DFT results

Within PBEsol+DMFT, Y2NiZn in P4/mmm, No. 123 is found to have a highest long-lived on-site d-electron moment in the paramagnetic (PM) phase of 0.065 Bohr magnetons, a highest instantaneous on-site magnetic moment of the d electrons of 1.017 Bohr magnetons and a quasiparticle mass enhancement factor m*/mb of 1.101. Within PBEsol+DMFT, MnGaSn in I4mm (+1.5% biaxial strain in the (001) plane, other dimensions held) is found to have a highest long-lived on-site d-electron moment in the paramagnetic (PM) phase of 3.249 Bohr magnetons and a highest instantaneous on-site magnetic moment of the d electrons of 3.454 Bohr magnetons. Within PBEsol+DMFT, the (10-11) surface plane of Mn3Ge2 in R-3m, No. 166 (4.2 Å thick layer) is found to have a highest long-lived on-site d-electron moment in the paramagnetic (PM) phase of 1.951 Bohr magnetons, a highest instantaneous on-site magnetic moment of the d electrons of 2.707 Bohr magnetons and a quasiparticle mass enhancement factor m*/mb of 2.753. ordered MnGa0.2Al0.8 in P4/mmm, No. 123 was studied in PBEsol+DMFT, where its highest long-lived on-site d-electron moment in the paramagnetic (PM) phase equals 2.608 Bohr magnetons and its highest instantaneous on-site magnetic moment of the d electrons equals 3.011 Bohr magnetons.